{"compound": "Sr-Pd-Sn compound SrPd₄Sn₁₂", "space_group": "#204", "method": "DFT-r2SCAN", "Pd 4d electron count per atom (filled states)": 9.3, "DOS-weighted average of E − EF over occupied Pd 4d states [eV]": -3.60, "Sn 5s electron count per atom (filled states)": 1.5, "DOS-weighted average of E − EF over occupied Sn 5s states [eV]": -6.98, "Sn 5p electron count per atom (filled states)": 2.5, "DOS-weighted average of E − EF over occupied Sn 5p states [eV]": -2.70}